Crystal  Space group  Functional  Result
SrCa2PbTeSe3  Pm  optB88-vdW  unit cell volume 241.7 Å³; number of atoms in the cell 8; volume per atom 30.21 Å³
Bi2TaNbO8  Pm  PET-OMAD-S (machine-learned potential)  unit cell volume (12 atoms) 166.9 Å³
Cu7O4(TeO4)2(SO4)2  P-1  r2SCAN meta-GGA  unit cell volume 388.1 Å³; number of formula units Z 1; volume per atom 12.52 Å³
PdNi2AuSn2  Cmmm  BEEF-vdW  unit cell volume (12 atoms) 225.2 Å³